First-principles data

According to r²SCAN+rVV10, triclinic SrWN3 in P1, #1 has a volume of 14.2 Å³/atom.